orthorhombic Ga1 La2 Ni2 (Cmmm, no. 65) | r2SCAN | formation energy relative to the convex hull: 41 meV/atom | crystal binding energy relative to isolated atoms: 4.43 eV/atom | N(EF): 0.62 per eV per atom | bare Sommerfeld coefficient: 7.30 mJ/(mol K²) | ρ: 7.18 g/cc
tetragonal Al4 Co4 Ge1 Si3 (I4mm, no. 107) | PBEsol+DMFT | electronic specific heat coefficient Cel/T: 16.28 mJ/(mol K²)
TiFeNiAl (F-43m), +1.5% biaxial strain in the (001) plane | PBEsol+DMFT | electronic specific heat coefficient Cel/T: 13.152 mJ/(mol K²)
tetragonal Ni1 Pt2 Ru2 (I4/mmm, no. 139) | r2SCAN | formation energy relative to the convex hull: 26 meV/atom | crystal binding energy relative to isolated atoms: 5.77 eV/atom | N(EF): 1.02 per eV per atom | bare Sommerfeld coefficient: 11.95 mJ/(mol K²) | ρ: 15.78 g/cc | energy of formation including the spin-orbit interaction: -0.045 eV/atom
tetragonal As1 Mn1 O6 Sr2 (I4/m, no. 87) | r2SCAN+U | Cv (T = 50 K): 28 J/(mol K) | Cv (T = 100 K): 85 J/(mol K) | Cv (T = 200 K): 161 J/(mol K) | Cv (T = 298 K): 198 J/(mol K) | Cv (T = 600 K): 234 J/(mol K) | Cv (T = 1000 K): 244 J/(mol K)
tetragonal C3 Co5 Sn2 Ti5 (I4/mmm, no. 139), double counting: fixed, bands: pbesol, kelvin: 600 | PBEsol+DMFT at 600 K with a fixed double counting | magnetic-ion character at the poorer band edge in DMFT, set to 0 if gapless or if a wide band determines the gap: 0.00 % | electronic heat capacity coefficient by DMFT: 78 mJ/(mol K²)
tetragonal Ga1 Mg4 Sn4 (I4/mmm, no. 139) | r2SCAN | formation energy relative to the convex hull: 172 meV/atom | crystal binding energy relative to isolated atoms: 2.53 eV/atom | N(EF): 0.43 per eV per atom | bare Sommerfeld coefficient: 9.00 mJ/(mol K²) | ρ: 5.13 g/cc | energy of formation including the spin-orbit interaction: -0.004 eV/atom
CuAl with 4/10 substitution of Cu atoms by Pd | r2SCAN | volumetric change from elements to compound: -0.290 % | enthalpy of formation from the elements: -0.495 eV/atom | reaction energy for formation from competing phases: 0.027 eV/atom
Fe2O3 (Pna21) | r2SCAN+U | Cv (T = 50 K): 10.0 J/(mol K) | Cv (T = 100 K): 35.0 J/(mol K) | Cv (T = 200 K): 74.5 J/(mol K) | Cv (T = 298 K): 95.0 J/(mol K) | Cv (T = 600 K): 115.5 J/(mol K) | Cv (T = 1000 K): 121.5 J/(mol K); vs expt.: Fe2O3 (R-3c): heat capacity 104.6 J/(mol K) (298 K)
hexagonal Fe6 Lu1 Sn6 (P6/mmm, no. 191) | r2SCAN | formation energy relative to the convex hull: 59 meV/atom | crystal binding energy relative to isolated atoms: 4.05 eV/atom | N(EF): 0.42 per eV per atom | bare Sommerfeld coefficient: 12.7 mJ/(mol K²) | ρ: 9.01 g/cc | energy of formation including the spin-orbit interaction: -0.056 eV/atom
ScSbO4 (Cmmm) | r2SCAN | Cv (T = 50 K): 9.6 J/(mol K) | Cv (T = 100 K): 36.6 J/(mol K) | Cv (T = 200 K): 82.8 J/(mol K) | Cv (T = 298 K): 109.2 J/(mol K) | Cv (T = 600 K): 136.8 J/(mol K) | Cv (T = 1000 K): 144.6 J/(mol K)
PtIn2 (Fm-3m) | r2SCAN | formation energy relative to the convex hull: 0.0 meV/atom | crystal binding energy relative to isolated atoms: 4.10 eV/atom | N(EF): 0.37 per eV per atom | bare Sommerfeld coefficient: 2.58 mJ/(mol K²) | ρ: 10.74 g/cc | energy of formation including the spin-orbit interaction: -0.589 eV/atom; vs expt.: density 10.94 g/cm³ (damiaoite)